First-principles data

r2SCAN+rVV10 gives Sr₅V₃O₁₃ in P-6 a volume per atom of 15.3 Å3/atom.
DFT-r2SCAN gives Hf₂TiNb₄C₅ in C2/m a volume per atom of 13.1 Å3/atom.